{"compound": "spinel germanium nitride", "observed": "Ge3N4 (phase not stated): formation enthalpy -63 kJ/mol", "method": "GGA-PBE", "formation energy [eV/atom]": 0.10}
{"compound": "monoclinic SnCdAsP", "space_group": "Cc", "method": "r2SCAN+rVV10", "formation energy [eV/atom]": -0.17}
{"compound": "trigonal Zn2MgSe2Te", "space_group": "P3m1", "method": "GGA-PBEsol", "formation energy [eV/atom]": -0.66}
{"compound": "monoclinic strontium phosphate (Sr3(PO4)2)", "space_group": "P21/c", "observed": "Sr3(PO4)2 (R-3m): formation enthalpy -980 kcal/mol (298 K)", "method": "r²SCAN", "formation energy [eV/atom]": -3.06}
{"compound": "tetragonal BiAl6SbTe4", "space_group": "P4/mmm", "system": "1 + 1 superlattice", "method": "SCAN", "remark": "doubtful: it includes the strain energy of another functional's geometry", "formation energy [eV/atom]": -0.12}
{"compound": "GaAlSb2", "space_group": "Pmm2", "method": "r²SCAN", "formation energy [eV/atom]": -0.25}
{"compound": "Bi2Te1.867Se1.133", "space_group": "R-3m", "system": "random alloy", "method": "r2SCAN+rVV10", "formation energy [eV/atom]": -0.32}
{"compound": "orthorhombic Al7Pd5Y", "space_group": "Imm2", "method": "r²SCAN", "formation energy [eV/atom]": -0.77}